Simulation summary

When CuRh2Se4 (space group Fd-3m) is calculated with r2SCAN+rVV10, the volume of the unit cell (56 atoms) is 1080 Å³ and the volume per atom is 19.28 Å³.
When TaNbV2Ni12 (space group Fmm2) is calculated with MACE-MPA-0 (machine-learned potential), the volume of the conventional unit cell (64 atoms) is 759.7 Å³.
When CaTeO3·H2O (space group P2_1/c) is calculated with r2SCAN+rVV10, the cell volume (32 atoms) is 393.0 Å³ and the volume per atom is 12.28 Å³.
When Rb2MgZn2Si2H10 (space group C2/c) is calculated with DFT (r2SCAN), the conventional cell volume (Z = 4) is 1061 Å³.
When V6MnCo (space group Pm-3) is calculated with DFT-PBEsol, the volume of the conventional unit cell (Z = 1) is 97.20 Å³.
When HfTi2AlC4 (space group Pmmm) is calculated with LAK, the cell volume V is 86.93 Å³ and the number of formula units Z is 1.
When La3ScO (space group Pm-3m) is calculated with SevenNet-l3i5 (machine-learned potential), the unit cell volume (Z = 1) is 132.2 Å³.
When Ca3LaRh4Sn8 (space group Cm) is calculated with PET-MAD-S 1.6 (machine-learned potential), the unit cell volume is 720.1 Å³, the number of atoms in the cell is 32 and the volume per atom is 22.50 Å³.
When orthorhombic SiP2 (space group Pnma) is calculated with r2SCAN+rVV10, the volume of the unit cell is 493.7 Å³, the number of formula units Z is 8 and the volume per atom is 20.57 Å³.
We ran r2SCAN+rVV10 on 1T-VSe2 (space group P-3m1) and found that its unit-cell volume (Z = 1) is 61.77 Å³.
When TaRuCoMg (space group F-43m) is calculated with DFT (LDA), the unit-cell volume is 218.9 Å³ and the number of atoms in the cell is 16.
When orthorhombic perovskite LaInO3 is calculated with DFT (r2SCAN), the unit-cell volume is 281.5 Å³ and the number of formula units Z is 4.
When ScAlCTe (space group Pna2_1) is calculated with DFT (r2SCAN), the conventional cell volume is 321.3 Å³ and the number of atoms in the cell is 16.
We ran SCAN+rVV10 on Cs2HgGeSe4 (space group I-42m) and found that its conventional cell volume (16 atoms) is 512.6 Å³.
We ran vdW-DF3-opt1 on Ba3GaO (space group Pm-3m) and found that its unit cell volume (Z = 1) is 153.3 Å³.
We ran PET-OMAD-S (machine-learned potential) on Sr6CN2Se (space group P4/mmm) and found that its volume of the unit cell is 245.2 Å³ and its number of formula units Z is 1.